r²SCAN+rVV10 gives monoclinic Cs<sub>2</sub>Ac<sub>2</sub>HfS<sub>6</sub> (C2/m) an average QTAIM charge of Cs of 0.82 e, an average QTAIM charge of Ac of 2.06 e, an average QTAIM charge of Hf of 2.29 e and an average QTAIM charge of S of -1.34 e.

r²SCAN with hybrid band edges gives an InGaAs<sub>2</sub> channel with a Sc<sub>0.8</sub>B<sub>0.2</sub>O<sub>1.5</sub> dielectric (remark: a learned potential made the glass; this method failed its lab check) a conduction band lineup (Sc<sub>0.8</sub>B<sub>0.2</sub>O<sub>1.5</sub> measured from InGaAs<sub>2</sub>) of 3.041 eV and a valence band lineup (InGaAs<sub>2</sub> measured from Sc<sub>0.8</sub>B<sub>0.2</sub>O<sub>1.5</sub>) of 2.868 eV.

r²SCAN+rVV10 gives a P-4m2 AlGaAs<sub>2</sub> (100) [zincblende (110)]/P4<sub>2</sub>/mnm SnO<sub>2</sub> (100) junction an interfacial work of separation of 1.47 J m-2, a shortest interfacial contact distance of 1.74 Å and an interfacial dipole energy of -0.572 eV.

HSE06+D3 gives cubic magnesium sulfide (MgS) (F-43m) a magnetization M of 0.00 Bohr magnetons per atom.

GAM predicts that Ra2YMoO6 (Fm-3m) (+1.5% biaxial strain in the (001) plane, other dimensions held) has a calculated band gap E<sub>g</sub> of 0.00 eV.

r²SCAN+U gives MnSb3(PO4)6 (P1) an elastic stiffness constant C<sub>45</sub> of -4.8 GPa, an elastic stiffness constant C<sub>46</sub> of -1.7 GPa and an elastic stiffness constant C<sub>56</sub> of -7.9 GPa.

r2SCAN meta-GGA predicts that monoclinic K<sub>3</sub>GdV<sub>2</sub>O<sub>8</sub> (P2<sub>1</sub>/m) has a phonon contribution to the Helmholtz free energy (T = 50 K) of 60 meV atom⁻¹, a phonon contribution to the Helmholtz free energy (T = 100 K) of 58 meV atom⁻¹, a phonon contribution to the Helmholtz free energy (T = 200 K) of 44 meV atom⁻¹, a phonon contribution to the Helmholtz free energy (T = 298 K) of 21 meV atom⁻¹, a phonon contribution to the Helmholtz free energy (T = 600 K) of -84 meV atom⁻¹ and a phonon contribution to the Helmholtz free energy (T = 1000 K) of -280 meV atom⁻¹.

r²SCAN shifted to the HSE06 gap predicts that monoclinic GdCrOS<sub>2</sub> (C2/m) has a calculated absorption onset relative to the band gap of 0.96 eV, a threshold energy for direct absorption of 10 per micrometer of 2.54 eV, a direct-transition absorption coefficient α(589 nm) of 0.077 per μm and an ideal solar cell efficiency for a 0.5 μm thick absorber with direct absorption only of 8.9 %.

r²SCAN+rVV10 gives orthorhombic Cs<sub>3</sub>In<sub>6</sub>Sb<sub>2</sub>As<sub>4</sub> (Immm) a volume of 33.0 Å³/atom.

r2SCAN meta-GGA gives rhombohedral Rb<sub>2</sub>InBiCl<sub>6</sub> (R3) (remark: doubtful: two programs disagree under PBEsol) a cell length c of 19.30 Å.

rVV10 predicts that a sheet of TiSn2Pt2Se10 (C2/m) (1 layer) has an energy of cleavage of 0.42 J m-2.

r2SCAN meta-GGA predicts that a neutral Cl vacancy in KCu2BiCl6 (P-1) (30-atom cell, from the pure elements) has a formation enthalpy of 2.79 eV.

In experiments on NaBH4 (Fm-3m), the formation enthalpy is -188.6 kJ/mol (298 K). HSE06 hybrid DFT gives NaBH4 (P42/nmc) a formation energy per atom of -0.35 eV per atom.

r2SCAN meta-GGA predicts that monoclinic CuSnF<sub>6</sub> (C2/c) (at T = 300 K) has a median heat-carrier MFP of 12 nm, a median heat-carrier speed of 2.1 km/s and a median τ of heat-carrying phonons of 5.4 ps.

the study of a defect (r²SCAN, against HSE06's band edges, with one trapped carrier's self-interaction removed) gives K in an interstitial position in ferroelectric orthorhombic hafnium oxide a defect formation energy (DFE) with E<sub>F</sub> at the center of the band gap, under defect-favoring growth conditions of 6.48 eV and an interstitial formation energy at mid-gap (elemental reference) of 6.48 eV.

r2SCAN meta-GGA predicts that rhombohedral Mg<sub>4</sub>HgSe<sub>5</sub> (R-3m) (at the lattice parameters of Mg<sub>4</sub>HgS<sub>5</sub>) has a photon energy at which the absorption coefficient reaches 10 μm⁻¹ of 3.051 eV, a R at 589 nm of 25.28 %, a n(589 nm) of 3.021, an imaginary refractive index (589 nm) of 0.067, a n(193 nm) of 2.720 and an imaginary refractive index (193 nm) of 2.281.

r²SCAN+SOC predicts that negative charge carriers (e⁻) in cubic rubidium telluride has a Seebeck coefficient S at T = 300 K and doping concentration 1e+18 cm⁻³ of -346 μV K⁻¹, a Seebeck coefficient S at T = 300 K and doping concentration 1e+19 cm⁻³ of -162 μV K⁻¹ and a Seebeck coefficient S at T = 300 K and doping concentration 1e+20 cm⁻³ of -45 μV K⁻¹.

r²SCAN+rVV10 predicts that monoclinic TbLu<sub>3</sub>Br<sub>6</sub> (P2/m) has a mass per unit volume of 5.83 g/cm3 and a signed distance to the hull of all other phases (positive above) of 34 meV atom⁻¹.

r²SCAN+U ΔSCF, scaled to measurement gives orthorhombic Ba<sub>2</sub>LuZrHO<sub>5</sub> (Pmma) an estimated energy of the first Ce³⁺ 4f–5d absorption band of 1.87 eV.

r2SCAN meta-GGA gives orthorhombic CoRhSb<sub>2</sub> (Pnnm) a closest Co–Sb contact distance of 2.62 Å and a closest Rh–Sb contact distance of 2.63 Å.

r2SCAN meta-GGA predicts that the (100) surface of chiolite (Na<sub>5</sub>Al<sub>3</sub>F<sub>14</sub>) (top layer 2 Na, then a half layer of F and 2 F) has an outward relaxation of surface Na atoms relative to the slab center of -0.29 Å.

r2SCAN meta-GGA predicts that the 193Ir Mössbauer effect in monoclinic Ca<sub>4</sub>IrCu (C2/c) has an iridium isomer shift referenced to metallic iridium of 1.76 mm/s.

r²SCAN+rVV10 predicts that melt-quenched amorphous titanium aluminum hafnium oxide (Al/(Ti+Al+Hf) = 0.37, Hf/(Ti+Al+Hf) = 0.24) (remark: a learned potential made the glass; this method failed its lab check; its conductivities tend to be low) has a thermal conductivity at 300 K from Allen-Feldman theory of 1.01 W m-1 K-1 and a thermal diffusivity at 300 K of 0.398 mm²/s.

r²SCAN+rVV10 predicts that a Cmcm Ta<sub>3</sub>N<sub>5</sub> (110)/I4<sub>1</sub>/amd SrCu<sub>2</sub>O<sub>2</sub> (100) junction has an interfacial work of separation of 1.53 J m-2, a shortest interfacial contact distance of 1.91 Å and an interfacial dipole energy of 1.18 eV.